- ThP2O7 (Cmcm): DFT (r2SCAN) self-trapping energy EST for electrons 1.22 eV, electron polaron level below the CBM 2.52 eV, E_CBM − E_level for an electron self-trapped on thorium 2.52 eV
- alpha-WSnO₄: DFT (r2SCAN) self-trapping energy EST for electrons 0.17 eV, electron polaron level below the CBM 0.80 eV